First-principles data

Calculations on rhombohedral barium strontium copper sulfide BaSrCu$_{2}$S$_{3}$ (R3m) with r2SCAN yield a conventional cell volume (hexagonal axes, 21 atoms) of 468.3 Å³. With PBEsol, we obtain for SrCuAs (P63/mmc) a conventional cell volume (6 atoms) of 129.8 Å³. With SevenNet-l3i5 (machine-learned potential), we obtain for cubic magnesium zinc aluminum oxide MgZnAl$_{4}$O$_{8}$ (F$\bar{4}$3m) a conventional cell volume (56 atoms) of 546.3 Å³. Calculations on monoclinic cadmium thallium aluminum chloride Cd$_{2}$TlAlCl$_{4}$ (Cm) with r2SCAN yield a conventional cell volume (16 atoms) of 478.9 Å³. With r²SCAN+rVV10, we obtain for ZrCl3 (C2/m) a conventional cell volume (Z = 4) of 405.9 Å³. Calculations on trigonal lead tin sulfide Pb$_{5}$SnS$_{6}$ (P$\bar{3}$m1) with r2SCAN yield a conventional cell volume of 315.7 Å³ and a number of formula units Z of 1. With r2SCAN, we obtain for monoclinic lithium protactinium titanium sulfide Li$_{2}$PaTi$_{2}$S$_{6}$ (C2/m) a conventional cell volume of 428.3 Å³, a number of formula units Z of 2 and a volume per atom of 19.47 Å³. With HSEsol, we obtain for tetragonal Al$_{32}$Si$_{16}$Te$_{15}$Se (P$\bar{4}$) a conventional cell volume of 1645 Å³, a number of formula units Z of 1 and a volume per atom of 25.70 Å³. With HSE06, we obtain for Cu5In (P-62m) a conventional cell volume of 81.12 Å³ and a number of atoms in the cell of 6. With LDA, we obtain for cubic Co$_{2}$Cr$_{3}$AsN (Fd$\bar{3}$m) a conventional cell volume of 1120 Å³ and a number of formula units Z of 16. With PBEsol+U, we obtain for trigonal copper chromium oxide Cu$_{2}$CrO$_{2}$ (P$\bar{3}$m1) (remark: not the ground state) a conventional cell volume (5 atoms) of 55.54 Å³ and a volume per atom of 11.11 Å³. Calculations on monoclinic mercury magnesium zinc telluride HgMgZn$_{2}$Te$_{4}$ (Pm) with HSE06 yield a conventional cell volume (8 atoms) of 253.0 Å³. Calculations on orthorhombic IrCo intermetallic (Fddd) with HSE06 yield a conventional cell volume (16 atoms) of 212.7 Å³. Calculations on cubic Pd (palladium) (Fm$\bar{3}$m) with PBEsol yield a conventional cell volume of 58.09 Å³ and a number of atoms in the cell of 4. Calculations on monoclinic Li$_{4}$Ba$_{3}$Sn$_{8}$ intermetallic (C2/m) with r2SCAN yield a conventional cell volume of 856.5 Å³ and a number of formula units Z of 2. Calculations on orthorhombic FePd$_{6}$Ni$_{2}$ intermetallic (Fmmm) with PBEsol yield a conventional cell volume (Z = 4) of 481.7 Å³.